Computed values

Task: estimate the LDA result for Ni3FeS4 (P-43m, no. 215).
Answer: magnetic moment 0.46 μB/formula unit

Q: What does PBEsol+SOC give for Fe2Gd (Fd-3m, no. 227) (remark: not the ground state)?
A: The magnetic moment is 10.02 μB/formula unit.

Q: What does HSEsol give for Ta2SrSi4O14 (Amm2, no. 38)?
A: The magnetic moment is 0.00 μB/formula unit.

Q: What does HSEsol give for iron(II) niobate (C2/m, no. 12) (remark: other calculations of this phase find no net moment)?
A: The magnetic moment is 4.00 μB/formula unit.

Task: estimate the r²SCAN+rVV10 result for europium hexaboride (Pm-3m, no. 221).
Answer: magnetic moment 6.84 μB/formula unit

Task: estimate the r2SCAN result for ZrMnO3 (R3c, no. 161) (remark: not the ground state).
Answer: magnetic moment 5.0 μB/formula unit

Q: What does r2SCAN give for Pd3YS4 (Pm-3n, no. 223)?
A: The magnetic moment is 0.00 μB/formula unit.

Q: What does HSE06 give for Fe3LaSr2O9 (P-3m1, no. 164) (remark: other calculations of this phase find no net moment)?
A: The magnetic moment is 12.99 μB/formula unit.

Task: estimate the r²SCAN+U result for Sr2CuO3 (Immm).
Answer: magnetic moment 0.00 μB/formula unit

Task: estimate the r2SCAN result for AlRh2Mn (Fm-3m, no. 225) (remark: other calculations of this phase find no net moment).
Answer: magnetic moment 4.34 μB/formula unit

Task: estimate the r²SCAN+rVV10 result for CsHfSbTe (R3m).
Answer: magnetic moment 0.00 μB/formula unit

Task: estimate the vdW-DF3-opt2 result for EuCdGeSe4 (Ama2) (remark: in its own antiferromagnetic order).
Answer: magnetic moment 0.00 μB/formula unit

Task: estimate the r2SCAN result for V2TiSb (P42/mmc, no. 131).
Answer: magnetic moment 0.00 μB/formula unit

Task: estimate the HSE06 result for CoCdF4 (Cmmm, no. 65) (remark: another spin order may be lower).
Answer: magnetic moment 3.0 μB/formula unit

Q: What does r2SCAN give for ZnAgTi4 (P4/mmm, no. 123)?
A: The magnetic moment is 0.00 μB/formula unit.

Q: What does r2SCAN give for Sc3NbB6 (Amm2)?
A: The magnetic moment is 0.00 μB/formula unit.

Task: estimate the r2SCAN result for In2PdBa3 (C2/c, no. 15).
Answer: magnetic moment 0.00 μB/formula unit

Q: What does r2SCAN give for CrCsSe2O6 (P63mc, no. 186) (remark: another spin order may be lower)?
A: The magnetic moment is 3.0 μB/formula unit.

Q: What does BEEF-vdW give for cubic Laves phase Co2Ta?
A: The magnetic moment is 0.76 μB/formula unit.

Q: What does r2SCAN give for Cu10MgO26P6 (P-1, no. 2)?
A: The magnetic moment is 0.00 μB/formula unit.

Task: estimate the r²SCAN+U result for V7Ba8O22 (C2/m, no. 12) (remark: the magnetic order is undecided).
Answer: magnetic moment 7.00 μB/formula unit

Task: estimate the PBE result for UGeN (Cmcm).
Answer: magnetic moment 1.14 μB/formula unit

Q: What does PBEsol give for NbMnAs2 (P-3m1, no. 164) (remark: another spin order may be lower)?
A: The magnetic moment is 2.16 μB/formula unit.

Q: What does r2SCAN give for RuTc (Pmma, no. 51)?
A: The magnetic moment is 0.00 μB/formula unit.